Crystal & Space group & Theory & Remark & Result \\
\hline
HgSO4 & Pmn21 & rev-vdW-DF2 & - & unit cell volume (Z = 2) 156.4 Å³; volume per atom 13.03 Å³ \\
MnGeO3 ilmenite & - & r²SCAN+U & - & unit cell volume (hexagonal axes) 314.1 Å³; number of atoms in the cell 30 \\
WCu2In & P4/mmm & r²SCAN & - & unit cell volume 59.33 Å³; number of atoms in the cell 4; volume per atom 14.83 Å³ \\
orthorhombic Be7Se2Br10 & C222, #21 & GGA-PBE & - & unit cell volume 886.5 Å³; number of formula units Z 2 \\
tetragonal Mn2FePtNi2 intermetallic & P4mm, #99 & MACE-MPA-0 (machine-learned potential) & - & unit cell volume 78.49 Å³; number of atoms in the cell 6; volume per atom 13.08 Å³ \\
orthorhombic TiVCo2Si2 (titanium vanadium cobalt silicide) & Pmn2_1, #31 & GGA-PBE & - & unit cell volume (12 atoms) 150.3 Å³; volume per atom 12.52 Å³ \\
Fe3Ge & Pm-3m & r²SCAN & doubtful & unit cell volume 49.75 Å³; number of atoms in the cell 4; volume per atom 12.44 Å³ \\
cubic WAl intermetallic & Fd-3m, #227 & LDA & - & unit cell volume 233.6 Å³; number of atoms in the cell 16 \\
hexagonal Hf9Mo4Fe intermetallic & P6_3/mmc, #194 & r²SCAN & - & unit cell volume 545.7 Å³; number of formula units Z 2 \\
orthorhombic Tl2FeSe2 (thallium iron selenide) & Ibam, #72 & r²SCAN & not the ground state & unit cell volume 565.8 Å³; number of formula units Z 4 \\
tetragonal NdIrP (neodymium iridium phosphide) & I4_1md, #109 & r²SCAN & - & unit cell volume 236.7 Å³; number of atoms in the cell 12 \\
rhombohedral La16Bi15ScO48 (lanthanum bismuth scandium oxide) & R3, #146 & B3LYP & - & unit cell volume (hexagonal axes) 4382 Å³; number of atoms in the cell 240 \\
hexagonal TaCrC2 (tantalum chromium carbide) & P-6m2, #187 & PET-OMAD-S (machine-learned potential) & - & unit cell volume (Z = 1) 45.55 Å³ \\
cubic Sc2CdGa intermetallic & Fm-3m, #225 & r²SCAN & - & unit cell volume 322.9 Å³; number of formula units Z 4; volume per atom 20.18 Å³ \\
theta-TaN & P-6m2 & PET-OMAD-S (machine-learned potential) & - & unit cell volume (2 atoms) 21.27 Å³ \\
trigonal MgTiTeO6 & P312, #149 & GGA-PBEsol & - & unit cell volume 101.0 Å³; number of formula units Z 1; volume per atom 11.23 Å³ \\
MgSnF6 & R-3 & r²SCAN & - & unit cell volume (hexagonal axes) 321.7 Å³; number of formula units Z 3 \\
cubic Cd2Ge3O8 & P4_332, #212 & r²SCAN & - & unit cell volume (52 atoms) 630.8 Å³ \\
L12 VPt3 & - & HSE06 & - & unit cell volume 59.38 Å³; number of atoms in the cell 4 \\
trigonal Ni2Au intermetallic & P-3m1, #164 & LDA & - & unit cell volume 37.99 Å³; number of atoms in the cell 3; volume per atom 12.66 Å³ \\
rhombohedral LiTiSe2 (lithium titanium selenide) & R-3m, #166 & PET-OMat-S (machine-learned potential) & - & unit cell volume (hexagonal axes, 12 atoms) 227.0 Å³; volume per atom 18.92 Å³ \\
Nb2Ru & P-3m1 & r²SCAN & - & unit cell volume 98.16 Å³; number of atoms in the cell 6 \\
tetragonal Ba2Be3O5 (barium beryllium oxide) & P-42_1m, #113 & r²SCAN & - & unit cell volume 293.0 Å³; number of atoms in the cell 20; volume per atom 14.65 Å³ \\
Na3VO3S & R3c & r²SCAN & - & unit cell volume (hexagonal axes) 763.2 Å³; number of formula units Z 6; volume per atom 15.90 Å³ \\